Computed values

Q: What does optB88-vdW give for L10 AuCu?
A: The conventional cell volume (Z = 1) is 30.22 Å³.

Q: What does GFN1-xTB (tight binding) give for rhombohedral Sn$_2$GeSi$_2$ [R$\bar{3}$m, #166]?
A: The conventional cell volume (hexagonal axes) is 784.6 Å³ and the number of formula units Z is 6.